Simulation summary

trigonal ScGaTeO$_6$ (space group P-31c, No. 163), at 300 kelvin / DFT-r2SCAN / lattice thermal conductivity: 11 W m⁻¹ K⁻¹ / phonon thermal conductivity of the isotopically pure crystal: 11 W m⁻¹ K⁻¹ / lattice contribution to the thermal conductivity with 100 nm grains: 6.7 W m⁻¹ K⁻¹ / lattice thermal diffusivity: 4.2 mm²/s / ρc_v: 2.69 MJ/(m³ K) / C$_v$-weighted anharmonic phonon linewidth as % of frequency: 1.2
hexagonal HfZrCS (space group P-6m2, No. 187), N-for-C substitution, 1 of 8 replaced / DFT-HSE06 / substitutional energy: -0.85 eV
monoclinic C$_{11}$H$_{21}$N$_3$ (space group Cc, No. 9) / r²SCAN+rVV10 / nearest-neighbour H–N distance: 1.01 Å / nearest-neighbour C–H distance: 1.09 Å / nearest-neighbour C–N distance: 1.30 Å / d$_{NN}$(C–C): 1.35 Å
amorphous C48B26N26 at 3.254 g/cm³ / r²SCAN with HSE06's shift (remark: a learned potential made the glass; this method failed a lab check: refractive index) / index of refraction (n) for 633 nm light: 2.616